AlP (P42/mnm, tetragonal), under biaxial strain of +3% in the (100) plane by LDA -> wavenumber of the lowest-lying optical phonon at the Brillouin zone centre (negative if imaginary) 54.86 cm-1
Ni5GaSi (P4/mmm, tetragonal) by r2SCAN -> atomic volume 11.5 Å3/atom
SnGeOF2 (C2/m) by r²SCAN+rVV10 -> effective mass of electrons 1.20 mₑ
amorphous Fe0.85Co0.05B0.1 alloy by r2SCAN (remark: a learned potential made the glass; this method failed its lab check) -> phonon contribution to the thermal conductivity at room temperature 0.97 W/m-K
Ag5(BF4)F4 (I-4, tetragonal) by r2SCAN -> m*_DOS (electrons) 0.52 mₑ, conduction band effective density of states N_c at room temperature 9.4e+18 cm^-3, gap to the next-higher conduction band 4.16 eV, hole effective mass m_p* 11 mₑ, m_dh* 12 mₑ, effective density of states in the valence band at room temperature 1e+21 cm^-3
(121) Cr4AlB4 surface (Immm, orthorhombic), ISPIN = 1 by PBEsol -> electron work function 4.89 eV
K2CdGeTeSeS2 (Cm, monoclinic) by r²SCANh -> calculated direct band gap 2.65 eV, theoretical density 3.94 g/cm^3
CaCuO2 (P4/mmm) by r²SCAN+U -> E_form -2.05 eV/atom
Pd4Pt2B (Fddd, orthorhombic) by r2SCAN -> nearest-neighbour Pt–B distance 2.04 Å, nearest-neighbour Pd–B distance 2.08 Å
Ce3Rh2Si2 (Pbcm, orthorhombic) by r2SCAN -> partial DOS of Ce 5d states at E_F per eV and Ce atom 0.46, partial DOS of Ce 4f states at E_F per eV and Ce atom 1.51, partial DOS of Rh 4d states at E_F per eV and Rh atom 0.25, partial DOS of Si 3p states at E_F per eV and Si atom 0.22
C15H15FN2O2 (P-1) by r²SCAN+rVV10 -> energy above the hull (EAH) 229 meV per atom, energy of cohesion 4.97 eV/atom, theoretical density 1.45 g/cm^3
Gd3InO6 (R-3, rhombohedral) by r²SCAN shifted to the HSE06 gap -> n_⊥c (λ = 589 nm) 1.99, c-axis refractive index at 589 nm 1.98
Mg4As2O (I4/mmm, tetragonal) by r2SCAN -> effective mass of electrons 0.30 mₑ
BaTi2O5 (Pnma, orthorhombic), v_Ti center, 4c site at fractional coordinates (0.15, 0.25, 0.59), growth optimized for forming this defect by r²SCAN with HSE06 band edges -> defect formation energy ΔH_D,q (q = -2, E_F = E_V) 9.13 eV, defect formation energy ΔH_D,q (q = -3, E_F = E_V) 11.74 eV, defect formation energy ΔH_D,q (q = -4, E_F = E_V) 14.38 eV
C8H12CuN6O6S2 (P21/c, monoclinic) by r²SCAN+rVV10 -> energy above the hull (EAH) 465 meV per atom, energy of cohesion 4.31 eV/atom, theoretical density 1.88 g/cm^3
GdNiBC (P4/nmm, tetragonal) by r2SCAN -> plasma frequency 3.28 eV, rms Fermi velocity ⟨v_F²⟩^(1/2) 5.16 ×10⁵ m/s, figure of merit ρ_0λ 26.4 ×10⁻¹⁶ Ω m², plasma frequency along the direction where it is lowest 2.95 eV, ħω_p (max) 3.43 eV, ρ × λ (best axis) 24.5 ×10⁻¹⁶ Ω m²